- C49-TiSi$_{2}$: DFT (PBE) unit cell volume (Z = 4) 172.7 Å³